Calculated properties

Rh₂SeSCl₂ (space group Cm) was studied in r2SCAN+rVV10 shifted to the HSE06 gap, where its refractive index at 589 nm in a direction 40° from the a axis equals 2.97, its refractive index along the b axis at 589 nm equals 3.52 and its n (λ = 589 nm, E at 13° to c) equals 3.56.

Within r2SCAN+U shifted to the HSE06 gap, NaNi₂NpO₆ (space group R3) is found to have a n_o(589 nm) of 2.42 and a n_c(589 nm) of 2.37.

Within r2SCAN+rVV10 shifted to the HSE06 gap, K2LaPuSe4 (space group P2/m) is found to have a 589 nm index of refraction with vibration direction nearly normal to (001) of 2.18, a refractive index at 589 nm in a direction 4° from the a axis of 2.41 and a refractive index along the b axis at 589 nm of 2.50.

Na₂Tl₃Br₅ (space group C2/m) was studied in r2SCAN+rVV10 shifted to the HSE06 gap, where its refractive index at 589 nm in a direction 46° from the a axis equals 2.11, its refractive index along the b axis at 589 nm equals 2.14 and its n (λ = 589 nm, E at 15° to c) equals 2.18.

Ca2SiO4 (space group P21/c) was studied in r2SCAN shifted to the HSE06 gap, where its n (λ = 589 nm, E at 56° to c) equals 1.68, its refractive index along the b axis at 589 nm equals 1.69 and its refractive index at 589 nm in a direction 27° from the a axis equals 1.69. In experiments on it, the refractive index is 1.715 (β (larnite), at 589 nm).

SrBi₂HfO₆ (space group R3) was studied in r2SCAN shifted to the HSE06 gap, where its n_o(589 nm) equals 2.31 and its n_c(589 nm) equals 2.26.

Be2Am2SiO7 (space group P-421m) was studied in r2SCAN shifted to the HSE06 gap, where its n_o(589 nm) equals 1.93 and its n_c(589 nm) equals 1.85.

Within r2SCAN shifted to the HSE06 gap, Li₂MgPdF₆ (space group P1) is found to have a refractive index at 589 nm in a direction 60° from the a axis of 1.46, a n (λ = 589 nm, E at 12° to b) of 1.55 and a n (λ = 589 nm, E at 31° to c) of 1.57.

CaBePF (space group P4/nmm) was studied in r2SCAN shifted to the HSE06 gap, where its n_o(589 nm) equals 2.77 and its n_c(589 nm) equals 2.45.

MnCr₂NbO₈ (space group Cmmm) was studied in r2SCAN+U shifted to the HSE06 gap, where its n_a(589 nm) equals 2.94, its refractive index along the b axis at 589 nm equals 2.53 and its n_c(589 nm) equals 1.87.

Within r2SCAN+U shifted to the HSE06 gap, Y₂MgCoO₆ (space group P2₁/c) is found to have a refractive index at 589 nm in a direction 50° from the a axis of 2.37, a n (λ = 589 nm, E at 15° to c) of 2.39 and a refractive index along the b axis at 589 nm of 2.42.

CrPaRuO6 (space group P-31c) was studied in r2SCAN+U shifted to the HSE06 gap, where its n_o(589 nm) equals 1.77 and its n_c(589 nm) equals 1.25.

C24H44N2O4 (space group P-1) was studied in r2SCAN+rVV10 shifted to the HSE06 gap, where its n (λ = 589 nm, E at 32° to c) equals 1.53, its n (λ = 589 nm, E at 50° to b) equals 1.62 and its refractive index at 589 nm in a direction 39° from the a axis equals 1.66.

Within r2SCAN+rVV10 shifted to the HSE06 gap, Ba2Ca2P2Se (space group I4/mmm) is found to have a n_o(589 nm) of 3.54 and a n_c(589 nm) of 3.11.

BaSiH₆ (space group R-3m) was studied in r2SCAN shifted to the HSE06 gap, where its n_o(589 nm) equals 2.01 and its n_c(589 nm) equals 2.11.

Mg₅P₈ (space group C2/m) was studied in r2SCAN shifted to the HSE06 gap, where its 589 nm index of refraction with vibration direction nearly normal to (001) equals 3.56, its refractive index along the b axis at 589 nm equals 3.83 and its refractive index at 589 nm in a direction 5° from the a axis equals 3.86.

CaCd2Sb2 (space group P-3m1) was studied in r2SCAN+rVV10 shifted to the HSE06 gap, where its n_o(589 nm) equals 4.43 and its n_c(589 nm) equals 4.54.

Within r2SCAN+rVV10 shifted to the HSE06 gap, K₃OBr (space group P4/mbm) is found to have a n_o(589 nm) of 1.73 and a n_c(589 nm) of 1.72.

Within r2SCAN+rVV10 shifted to the HSE06 gap, Rb₃Al₂Bi₃ (space group Cmcm) is found to have a n_a(589 nm) of 3.60, a refractive index along the b axis at 589 nm of 3.41 and a n_c(589 nm) of 5.19.

Within r2SCAN shifted to the HSE06 gap, TlPuSbO₆ (space group Cm) is found to have a n (λ = 589 nm, E at 61° to c) of 2.19, a refractive index along the b axis at 589 nm of 2.24 and a refractive index at 589 nm in a direction 25° from the a axis of 2.32.

Within r2SCAN+U shifted to the HSE06 gap, MnO(SeO₄) (space group C2/c) is found to have a refractive index at 589 nm in a direction 4° from the a axis of 2.41, a refractive index along the b axis at 589 nm of 2.57 and a 589 nm index of refraction with vibration direction nearly normal to (001) of 3.04.

Within r2SCAN+rVV10 shifted to the HSE06 gap, Tm₂Te₃ (space group Fddd) is found to have a n_a(589 nm) of 3.62, a refractive index along the b axis at 589 nm of 3.55 and a n_c(589 nm) of 3.57.

SrPH (space group R3m) was studied in r2SCAN shifted to the HSE06 gap, where its n_o(589 nm) equals 2.69 and its n_c(589 nm) equals 2.54.

YCu₂ScTe₄ (space group P2/m) was studied in r2SCAN+rVV10 shifted to the HSE06 gap, where its refractive index at 589 nm in a direction 17° from the a axis equals 3.72, its n (λ = 589 nm, E at 19° to c) equals 4.19 and its refractive index along the b axis at 589 nm equals 4.57.